Computed values

| Formula | Symmetry | Theory | Result |
|---|---|---|---|
| NiAl<sub>6</sub>Ge<sub>2</sub> | #189 | r²SCAN | CIELAB lightness L* 86; a* coordinate in CIELAB color space 1; CIE 1976 b* coordinate -1; C* value in CIELAB color space 2 |
| CaScZn<sub>10</sub> | #47 | r²SCAN | free-carrier plasma frequency 5.07 eV; rms band velocity at the Fermi level 7.13 ×10⁵ m/s; interconnect figure of merit ρλ 14.5 ×10⁻¹⁶ Ω m²; smallest intraband plasma frequency 4.42 eV; Drude plasma energy (maximum over directions) 5.80 eV; ρλ along the most favorable axis 12.1 ×10⁻¹⁶ Ω m² |